Values from experiment

Task: give the experimental result for RbLiS (anti-PbFCl, P4/nmm, Z = 2).
Answer: conventional cell volume 142 Å³

Task: give the experimental result for CaF2 (fluorite, Fm-3m, 12 atoms per cell, 298 K).
Answer: conventional cell volume 163 Å³

Task: give the experimental result for AuCu3 (AuCu3 I type (L1_2), Pm-3m, Z = 1).
Answer: conventional cell volume 53 Å³

Task: give the experimental result for K2Te (fluorite, Fm-3m, 12 atoms per cell, X-ray diffraction).
Answer: conventional cell volume 541 Å³